First-principles data

| Compound | Space group | Case | Method | Remark | Surface energy γ [J/m2] |
|---|---|---|---|---|---|
| Hg4BeS5(110) | I-4 | - | r²SCAN | - | 0.36 |
| Mg3NiV4P16O48(110) | P2 | - | r2SCAN+U | may be polar | 0.87 |
| sodium lutetium sulfide (NaLuS2) | R-3m | (10-14) face, S termination above NaLu | r²SCAN | - | 0.53 |
| Ca4ScGaAl2O10(012) | P2_1/c | - | r²SCAN | - | 1.49 |
| WMo2O6(100) | P4_2/mnm | - | r²SCAN | - | 1.22 |
| MgFe2As2 | P2/c | (10-2) surface | r²SCAN | - | 0.57 |
| stumpflite (PtSb) | - | (10-11) face, half a layer of Pt termination above Sb | r²SCAN | - | 0.70 |
| lutetium bismuthide (LuBi) | P-6m2 | (20-21) face | r²SCAN | - | 0.72 |
| Mg2SiO4 | Fd-3m | (310) surface | r²SCAN | - | 1.84 |
| spinel magnesium thioaluminate(110) | - | - | r²SCAN | may be polar | 0.79 |
| Zr6ON2(112) | Pnnm | - | r²SCAN | - | 1.88 |
| copper barium tin selenide (BaCu2SnSe4) | Ama2 | (211) face | r²SCAN | may be polar | 0.45 |
| Li3Ag2AuGa4Al2O12(111) | Cmcm | - | r²SCAN | - | 1.44 |
| Ho3CrO6(0001) | R-3 | - | r2SCAN+U | - | 1.53 |
| TiIrPdCu(110) | F-43m | t_film = 8.5 Å | SevenNet-l3i5 (machine-learned potential) | doubtful: the cells may differ in a second way, such as a distortion that only some of them made, so their differences needn't come from the stated change | 1.27 |
| AlSiCN(100) | Pmm2 | - | r2SCAN+rVV10 | - | 2.63 |